DFT results

Compound; Space group; Case; Functional; Remark; Formation energy with Fermi level in mid gap [eV]
Hf2TeS6; C2/m, No. 12; fluorine at the sulfur position (FS), Wyckoff 4i, x = 0.49, y = 0, z = 0.74, growth conditions giving the defect its lowest formation energy; r2SCAN+rVV10 with HSE06 band edges; further charges may be stable; 0.83
In2Ti2O7; C2/m, No. 12; oxygen vacancy (VO), Wyckoff 2c, x = 0, y = 0, z = 0.5, in the chemical potential limit that most favors the defect; r2SCAN with HSE06 band edges; further charges may be stable; 0.35
ordered In0.5Al0.5P; I-42d, No. 122; carbon at the phosphorus position (CP), under the most favorable growth conditions for the defect; r2SCAN with HSE06 band edges; -; 1.81
AgCuO2; C2/m, No. 12; nitrogen at the oxygen position (NO), μ_i fixed by the host's decomposition phases; r2SCAN with HSE06 band edges; further charges may be stable; 4.26
YCuOSe; P4/nmm, No. 129; antisite selenium on the oxygen sublattice (SeO), under the most favorable growth conditions for the defect; r2SCAN with HSE06 band edges; -; 3.57
ordered Mg0.5Cd0.5Se; R3m, No. 160; nitrogen at the selenium position (NSe), Wyckoff 3a (0, 0, 0.37), at the chemical potential limit that most favors the defect; r2SCAN+rVV10 with HSE06 band edges; further charges may be stable; 2.35
CuAlSeS; I212121, No. 24; silicon at the aluminum position (SiAl), under the most favorable growth conditions for the defect; r2SCAN with HSE06 band edges; further charges may be stable; 0.92
Tb2Ti2O5S2; I4/mmm; terbium on the titanium site, in the growth that favours it most; r2SCAN with HSE06 band edges; -; 1.30